Crystal	Symmetry	Theory	Wavenumber ν̃ of the most intense IR line [cm-1]	Band strength A of the most intense IR absorption [km/mol]	Infrared intensity sum [km/mol]	Maximum polar-mode LO frequency ω_LO [cm-1]
As1 Au3 S3	R3c, rhombohedral	r²SCAN	327	217	476	371
BaSrZnS3	Pnma	r2SCAN+rVV10 and r2SCAN	182	513	2035	336
Mg1 O2 Zn1	P3m1, trigonal	r²SCAN	292	949	2268	737
monoclinic Cu2O(SeO3)	-	r2SCAN and HSE06	721	541	2917	814
Ag5 F2 O4 V1	Amm2, orthorhombic	r²SCAN	777	1763	6343	840
Ag3 Cu1 In4 Te8	P-4, tetragonal	r2SCAN+rVV10 and r2SCAN	165	702	1692	180
Ba1 O3 Pd1 Sr1	Imm2, orthorhombic	r²SCAN	555	1172	3959	645
LiZnPO4·H2O	Pna21, orthorhombic	r²SCAN	1040	907	5901	3662
O23 Rb6 Si10	Amm2, orthorhombic	r²SCAN	1017	3779	24331	1155
Ho2 O7 Ti2	Fd-3m, cubic	r²SCAN	369	4905	18870	728
Ag1 In5 S4 Se4	P-42m, tetragonal	r2SCAN+rVV10 and r2SCAN	252	1145	3462	325
Ba2CoMoO6	Fm-3m	r2SCAN+U and HSE06	343	4059	11723	708
rokühnite (FeCl2·2H2O)	-	r2SCAN+U+rVV10 and HSE06	3554	3489	7534	3629
Hf1 Nb3 O6	R-3, rhombohedral	r²SCAN	657	4322	11314	777
Ba3 O9 Sb2 Sr1	P-1, triclinic	r²SCAN	501	819	9225	742
TlLuS2	R-3m	r²SCAN	175	1209	1875	289
Al1 O6 Ru1 Sr2	Fm-3m, cubic	r2SCAN and HSE06	331	7016	12595	788
BaCo2(AsO4)2	R-3	r2SCAN+U and HSE06	732	2454	6623	909
Ag1 O4 V1 Zn1	I-4, tetragonal	r²SCAN	788	2258	4850	897
Ba4 O9 Ta2	P63/m, hexagonal	r²SCAN	625	4211	12298	786
F12 Mn1 Ta2	P-1, triclinic	r2SCAN+U+rVV10 and HSE06	546	949	4230	738
F3 In1 Mn1	P-1, triclinic	r2SCAN+U+rVV10 and HSE06	284	339	1588	421
Lu7 O12 Y1	I212121, orthorhombic	r²SCAN	291	2103	14947	618
H5 Mg1 Rb3	I4/mcm, tetragonal	r²SCAN	549	5481	12010	1311